Q: What does r2SCAN+rVV10 give for Pb3Te4 (space group R-3m)?
A: The cell volume (hexagonal axes) is 712.1 Å³ and the number of formula units Z is 3.

Task: estimate the vdW-DF3-opt2 result for monoclinic SnPb2SiO8 (space group P2/m, #10).
Answer: cell volume 146.1 Å³ and number of formula units Z 1

Q: What does r2SCAN+rVV10 give for triclinic MoGe2P6 (space group P-1, #2)?
A: The cell volume is 158.2 Å³ and the number of formula units Z is 1.

Task: estimate the DFT-PBEsol result for monoclinic CsRbLiSb (space group P21/m, #11).
Answer: cell volume 318.4 Å³ and number of formula units Z 2

Task: estimate the rMS-RPBEl result for rhombohedral CoRhCl6 (space group R-3, #148).
Answer: cell volume (hexagonal axes) 526.8 Å³, number of atoms in the cell 24 and volume per atom 21.95 Å³

Task: estimate the MACE-MPA-0+D3(BJ) (machine-learned potential) result for rhombohedral CsCdN3O6 (space group R3, #146).
Answer: cell volume (hexagonal axes, Z = 3) 500.5 Å³

Task: estimate the DFT-PBEsol result for orthorhombic Mn2GaB2 (space group Cmmm, #65).
Answer: cell volume (Z = 2) 90.52 Å³

Q: What does DFT (r2SCAN) give for hexagonal Na3BaCa3 (space group P-6m2, #187)?
A: The cell volume is 304.5 Å³, the number of formula units Z is 1 and the volume per atom is 43.50 Å³.

Q: What does r2SCAN+U give for triclinic Ca8La8Fe8Sn7SiO48 (space group P1, #1)?
A: The cell volume is 979.2 Å³ and the number of formula units Z is 1.

Task: estimate the DFT-PBE result for Cd4Te3Se (space group P-43m).
Answer: cell volume (8 atoms) 277.5 Å³

Task: estimate the DFT (LDA) result for cubic MnCoNiIn (space group F-43m, #216).
Answer: cell volume 201.5 Å³, number of atoms in the cell 16 and volume per atom 12.59 Å³

Task: estimate the vdW-DF-cx result for tetragonal PbMg4SeTe4 (space group I4/mmm, #139).
Answer: cell volume 532.4 Å³ and number of atoms in the cell 20

Task: estimate the MACE-MPA-0 (machine-learned potential) result for tetragonal Ba2Sr4TiO8 (space group I4/mmm, #139).
Answer: cell volume 555.1 Å³ and number of atoms in the cell 30

Q: What does DFT-PBEsol give for hexagonal Pb2Bi (space group P6/mmm, #191)?
A: The cell volume is 92.36 Å³, the number of formula units Z is 1 and the volume per atom is 30.79 Å³.

Task: estimate the DFT-PBEsol result for rhombohedral SrZnO2 (space group R-3m, #166).
Answer: cell volume (hexagonal axes, Z = 3) 221.3 Å³

Q: What does DFT-PBE give for HfZrAl2N4 (space group P2/m)?
A: The cell volume is 84.10 Å³ and the number of atoms in the cell is 8.

Task: estimate the DFT (r2SCAN) result for cubic Mo6RhGa (space group Pm-3, #200).
Answer: cell volume 121.6 Å³ and number of atoms in the cell 8

Q: What does MACE-MPA-0 (machine-learned potential) give for CuPt-ordered GaAlAs2?
A: The cell volume (hexagonal axes, 12 atoms) is 282.3 Å³.

Q: What does DFT-PBEsol give for Be (space group P63/mmc)?
A: The cell volume (2 atoms) is 15.67 Å³.

Task: estimate the DFT-PBE result for cubic Cd2Bi (space group Fd-3m, #227).
Answer: cell volume 625.6 Å³ and number of atoms in the cell 24

Q: What does WC give for rhombohedral ZnGeH6 (space group R-3, #148)?
A: The cell volume (hexagonal axes, Z = 3) is 251.1 Å³.

Q: What does DFT-PBEsol give for tetragonal Ti3MoCu2 (space group P4/mmm, #123)?
A: The cell volume (Z = 1) is 86.73 Å³.

Q: What does DFT-PBEsol give for tetragonal Ta2B (space group I4/mcm, #140)?
A: The cell volume is 160.6 Å³ and the number of atoms in the cell is 12.

Q: What does r2SCAN+D4 give for andradite (Ca3Fe2Si3O12)?
A: The cell volume (160 atoms) is 1744 Å³.